Within SevenNet-l3i5 (machine-learned potential), BeZnS$_{2}$ (space group Pmn2$_{1}$) is found to have a B$_{0}$ of 79 GPa.
Within DFT-r2SCAN, Ir2TaGa (space group I4/mmm) is found to have a B$_{0}$ of 278 GPa.
Within DFT-r2SCAN, Ti2Nb5 (space group C2/m) is found to have a B$_{0}$ of 153 GPa.
Within DFT-r2SCAN, NpIr2 (space group Fd-3m) is found to have a B$_{0}$ of 211 GPa.